Calculated properties

Crystal & Symmetry & Functional & Result \\
\hline
ZrTaC & P2/m & HSE & unit cell volume 92.42 Å³; number of formula units Z 2 \\
TaSbO5 & I4mm & optB88-vdW & cell volume (Z = 2) 268.2 Å³ \\
Li$_{2}$TaNbO$_{6}$ & R3 & PET-OMat-S (machine-learned potential) & volume of the conventional unit cell (hexagonal axes) 327.9 Å³; number of formula units Z 3 \\
InAl$_{3}$NAs$_{3}$ & P3m1 & MS-B86bl & volume of the conventional unit cell (Z = 1) 170.3 Å³ \\
CuGaTeS & Cc & r²SCAN & conventional cell volume 361.9 Å³; number of atoms in the cell 16 \\
Cr$_{3}$N$_{2}$ & R$\bar{3}$m & r2SCAN+rVV10 & unit-cell volume (hexagonal axes, 15 atoms) 146.0 Å³ \\
zinc-blende BePo & - & r²SCAN & cell volume 202.2 Å³; number of formula units Z 4 \\
Rb$_{2}$S$_{3}$ & Cmc2$_{1}$ & PET-OMat-S (machine-learned potential) & volume of the unit cell 642.3 Å³; number of atoms in the cell 20 \\
Zr$_{4}$Co$_{2}$FeNiIn$_{2}$ & Amm2 & PET-OMat-S (machine-learned potential) & unit cell volume (Z = 2) 344.1 Å³; volume per atom 17.20 Å³ \\
TaNb$_{4}$ & I4/m & GGA-PBEsol & volume of the unit cell 175.4 Å³; number of formula units Z 2 \\
La$_{2}$FeAlO$_{6}$ & P4/mmm & GGA-PBEsol & unit cell volume 108.6 Å³; number of formula units Z 1; volume per atom 10.86 Å³ \\
AlTlBi$_{2}$ & I$\bar{4}$2d & r²SCAN & unit cell volume 582.6 Å³; number of formula units Z 4; volume per atom 36.41 Å³ \\
Sc$_{6}$Mg$_{2}$C & Fm$\bar{3}$m & r²SCAN & conventional cell volume 789.1 Å³; number of atoms in the cell 36 \\
RuVO4 & Cmmm & SevenNet-l3i5 (machine-learned potential) & cell volume V (12 atoms) 128.5 Å³ \\
AuInSe$_{2}$ & R$\bar{3}$m & r2SCAN+rVV10 & volume of the unit cell (hexagonal axes) 324.7 Å³; number of formula units Z 3 \\
AgBiHf$_{2}$O$_{6}$ & Pmc2$_{1}$ & r²SCAN & unit cell volume (20 atoms) 262.0 Å³ \\
Ta2TeS3 & Imm2 & r2SCAN+rVV10 & unit-cell volume 519.6 Å³; number of formula units Z 4; volume per atom 21.65 Å³ \\
Rb2NiSb2 & Cmcm & r²SCAN & cell volume V (20 atoms) 687.4 Å³; volume per atom 34.37 Å³ \\
Gd$_{4}$AgCoO$_{8}$ & Cmmm & PBE+U & unit cell volume 381.1 Å³; number of atoms in the cell 28 \\
ZnHg$_{4}$Se$_{2}$Te$_{3}$ & I$\bar{4}$m2 & DFT-LDA & unit cell volume (20 atoms) 583.4 Å³ \\
Be$_{2}$Ag$_{4}$SiGeSe$_{8}$ & Amm2 & PET-MAD-S 1.6 (machine-learned potential) & volume of the unit cell (32 atoms) 726.5 Å³ \\
Ba$_{3}$AuO$_{4}$ & Cmmm & r2SCAN+rVV10 & unit cell volume 611.8 Å³; number of atoms in the cell 32; volume per atom 19.12 Å³ \\
Ru8Ge & C2/m & MACE-MPA-0 (machine-learned potential) & cell volume V 254.1 Å³; number of formula units Z 2 \\
TaRh5Al4 & P4/mmm & r²SCAN & unit cell volume (Z = 1) 136.6 Å³ \\
AgScNpSe4 & Imma & r2SCAN+rVV10 & volume of the conventional unit cell (28 atoms) 741.7 Å³ \\
gray As & R$\bar{3}$m & GGA-PBE & unit cell volume (hexagonal axes) 135.4 Å³; number of atoms in the cell 6 \\
CuPt-ordered In2SbAs & R3m & GGA-PBEsol & cell volume V (hexagonal axes) 373.4 Å³; number of formula units Z 3; volume per atom 31.12 Å³ \\
Lu8O8H7F & R3m & HSE & unit cell volume (hexagonal axes, Z = 3) 859.2 Å³ \\
InGa$_{2}$Al$_{3}$Sb$_{6}$ & R3 & DFT-LDA & cell volume V (hexagonal axes) 1037 Å³; number of formula units Z 3 \\
CuAu-ordered GaAlAs$_{2}$ & P$\bar{4}$m2 & GGA-PBEsol & unit cell volume 91.27 Å³; number of formula units Z 1 \\
Pr$_{6}$Dy$_{9}$H$_{4}$O$_{15}$F$_{11}$ & Cm & r²SCAN & cell volume V (Z = 2) 1244 Å³ \\
NiMo5 & Cmmm & HSE & volume of the unit cell 177.3 Å³; number of atoms in the cell 12; volume per atom 14.78 Å³ \\